DFT results

compound & symmetry & theory & result \\
\hline
KReH2Cl8 & P-1 & r²SCAN+rVV10 & magnitude of the Re spin magnetic moment with spin-orbit coupling 1.14 μB \\
BaF12Os2 & P-1, No. 2 & r²SCAN+rVV10 & magnitude of the Os spin magnetic moment with spin-orbit coupling 1.29 μB \\